Simulation summary

1. BaAgSi (No. 198): DFT (PBEsol) unit-cell volume (Z = 4) 318.4 Å³
2. InAl4SbAs4 (No. 44): r²SCAN+SOC volume of the unit cell 503.6 Å³, number of formula units Z 2, volume per atom 25.18 Å³